DFT results

Calculations on cubic TaFe3 (space group Fm-3m) with r2SCAN+SOC yield an orbital moment of Ta for a-axis magnetisation of -0.020 μ_B.

Calculations on VNi14Al (space group P4/mmm) with r2SCAN+SOC yield an orbital moment μ_L of V for spins parallel to the c axis of -0.014 μ_B and an orbital moment of V for a-axis magnetisation of -0.007 μ_B.

With r2SCAN+SOC, we obtain for tetragonal Bi2ZnMnO6 (space group P4mm) an orbital moment μ_L of Mn for spins parallel to the c axis of -0.022 μ_B.

Calculations on hexagonal Zr2Co3Ga (space group P6_3/mmc) with r2SCAN+SOC yield an orbital moment μ_L of Co for spins parallel to the c axis of 0.057 μ_B, an orbital moment of Zr for a-axis magnetisation of -0.002 μ_B and an orbital moment of Co for a-axis magnetisation of 0.080 μ_B.

Calculations on TlCrTiCl6 (space group C2/c) with r2SCAN+SOC yield an orbital moment of Cr with magnetisation in the [1 0 −0.34] direction of -0.029 μ_B, an orbital moment of Ti with magnetisation in the [1 0 −0.34] direction of -0.020 μ_B and a Ti orbital magnetic moment (spin quantization axis along b) of -0.009 μ_B.

Calculations on KMnTe2 (space group I-4m2) with r2SCAN+SOC yield an orbital moment of Mn for a-axis magnetisation of 0.044 μ_B.

Calculations on orthorhombic ScFeGa2 (space group Cmcm) with r2SCAN+SOC yield an orbital moment μ_L of Fe for spins parallel to the c axis of 0.066 μ_B.

Calculations on tetragonal Mn2FeNiN (space group P4/mmm) with r2SCAN+SOC yield an orbital moment of Ni for a-axis magnetisation of 0.061 μ_B and an orbital moment of N for a-axis magnetisation of -0.002 μ_B.

With r2SCAN+SOC, we obtain for cubic TiTaMoCo (space group F-43m) an orbital moment μ_L of Co for spins parallel to the c axis of 0.058 μ_B, an orbital moment of Mo for a-axis magnetisation of -0.004 μ_B and an orbital moment of Co for a-axis magnetisation of 0.056 μ_B.

With r2SCAN+SOC, we obtain for tetragonal NbNi14Zn (space group P4/mmm) an orbital moment μ_L of Nb for spins parallel to the c axis of -0.004 μ_B and an orbital moment of Nb for a-axis magnetisation of -0.004 μ_B.

Calculations on tetragonal VRh5Zn4 (space group P4/mmm) with r2SCAN+SOC yield an orbital moment μ_L of V for spins parallel to the c axis of 0.013 μ_B and an orbital moment of V for a-axis magnetisation of 0.006 μ_B.

With r2SCAN+SOC, we obtain for orthorhombic Sr2RhO3 (space group Immm) an orbital moment μ_L of Rh for spins parallel to the c axis of 0.098 μ_B.

With r2SCAN+SOC, we obtain for tetragonal Co2VIn (space group P4/mmm) an orbital moment μ_L of Co for spins parallel to the c axis of 0.047 μ_B, an orbital moment μ_L of V for spins parallel to the c axis of -0.003 μ_B, an orbital moment of Co for a-axis magnetisation of 0.048 μ_B and an orbital moment of V for a-axis magnetisation of -0.006 μ_B.

With r2SCAN+SOC, we obtain for orthorhombic CoNi14Rh (space group Amm2) an orbital moment μ_L of Co for spins parallel to the c axis of 0.076 μ_B and an orbital moment of Co for a-axis magnetisation of 0.078 μ_B.

Calculations on tetragonal MoFe4Ni15 (space group P4/mmm) with r2SCAN+SOC yield an orbital moment μ_L of Mo for spins parallel to the c axis of -0.012 μ_B.

With r2SCAN+SOC, we obtain for hexagonal Sc2Co3Al (space group P6_3/mmc) an orbital moment μ_L of Co for spins parallel to the c axis of 0.070 μ_B and an orbital moment of Co for a-axis magnetisation of 0.067 μ_B.

With r2SCAN+SOC, we obtain for monoclinic Fe5CoIr6 (space group C2/m) a m_orb(Co) for M ∥ [1 0 −2] of 0.073 μ_B and a Co orbital magnetic moment (spin quantization axis along b) of 0.073 μ_B.